Simulation summary

1. CrOF (space group P2_1/m): r2SCAN+U shifted to the HSE06 gap refractive index for 589 nm light polarised at an angle of 25° to the a-axis 1.88, principal refractive index at 589 nm (axis inclined 19° to c) 1.90, refractive index along the b axis at 589 nm 1.92
2. Tl2NpI2Cl4 (space group C2/m): r2SCAN+rVV10 shifted to the HSE06 gap long-wavelength limit of the optical refractive index n_∞ 2.06, high-frequency relative permittivity 4.24, n(589 nm) 2.15, long-wavelength refractive-index anisotropy 0.041, birefringence Δn at 589 nm 0.055, photon energy at which the direct absorption coefficient reaches 1 μm⁻¹ 2.72 eV
3. MgMn2Ni9 (space group P4/mmm): r2SCAN ω_p 4.38 eV, square root of the mean-square Fermi velocity 3.89 ×10⁵ m/s, resistivity–mean free path product (ρλ) 11.6 ×10⁻¹⁶ Ω m², minimum plasma energy ħω_p 4.25 eV, plasma frequency along the direction where it is highest 4.44 eV, ρ × λ (best axis) 10.7 ×10⁻¹⁶ Ω m²
4. Ti3NbMoAl (space group I4/mmm): PBEsol near-Fermi-level density of states (DOS, window half-width ≈ 0.4 eV) 1.219 states/eV per atom, shear modulus (VRH average) 42.45 GPa, Young's modulus E in the Hill approximation 115.8 GPa, elastic modulus C11 222.7 GPa, elastic modulus C12 99.18 GPa, elastic modulus C13 108.4 GPa